Simulation summary

* diamond-cubic Ge [Fd-3m], In on Ge's site next to P on Ge's site: DFT (r2SCAN) lowest energy found relative to the nearest-neighbour configuration for defects 4.01 Å apart in charge state 0 0.43 eV, lowest energy found relative to the nearest-neighbour configuration for defects 4.71 Å apart in charge state 0 0.53 eV, lowest energy found relative to the nearest-neighbour configuration for defects 5.68 Å apart in charge state 0 0.53 eV